Computed values

At the r²SCAN+rVV10 level, C12H22N10O8 (P-1, no. 2) shows a bulk over shear modulus of 3.06, a longitudinal sound speed of 4.51 km/s, a transverse sound speed of 2.15 km/s, a mean sound speed of 2.42 km/s, a Debye temperature of 354 K and a minimum lattice thermal conductivity of 1.2 W/(m K).

According to r2SCAN meta-GGA, strontium ruthenium oxide (Sr2Ru2O7) (Fd-3m, no. 227) (remark: metallic, and in good metals electrons carry most of the heat) has a bulk over shear modulus of 1.87, a longitudinal sound speed of 6.98 km/s, a transverse sound speed of 3.90 km/s, a mean sound speed of 4.34 km/s, a Debye temperature of 551 K and a minimum lattice thermal conductivity of 1.5 W/(m K).

At the r2SCAN meta-GGA level, zirconium gallium silicide (ZrGaSi) (Cmcm, no. 63) (remark: metallic, and in good metals electrons carry most of the heat) shows a bulk over shear modulus of 1.47, a longitudinal sound speed of 6.15 km/s, a transverse sound speed of 3.67 km/s, a mean sound speed of 4.06 km/s, a Debye temperature of 466 K and a minimum lattice thermal conductivity of 1.1 W/(m K).

At the r2SCAN meta-GGA level, Y6ZnIn2 (P-62m) (remark: metallic, and in good metals electrons carry most of the heat) shows a bulk over shear modulus of 1.64, a longitudinal sound speed of 4.34 km/s, a transverse sound speed of 2.52 km/s, a mean sound speed of 2.79 km/s, a Debye temperature of 272 K and a minimum lattice thermal conductivity of 0.56 W/(m K).